Calculations on Dy2Mn3Co7 in P-6m2 with r²SCAN yield a mass density of 8.61 g/cm³, an energy relative to the most stable decomposition products of 46 meV atom⁻¹ and a N(EF) of 0.58 per eV per atom. With r²SCAN, we obtain for monoclinic CoInSn4 in C2/c, No. 15 a mass density of 7.55 g/cm³. Experiment gives Cr2B (Fddd) a density of 6.53 g/cm³ (orthorhombic, calculated from the unit cell). With r²SCAN, we obtain for orthorhombic Cr2B a mass density of 6.74 g/cm³. With r2SCAN+rVV10, we obtain for a-(ZrO2)0.864(Ta2O5)0.136 (remark: a learned potential made the glass) a ρ of 6.20 g/cm³.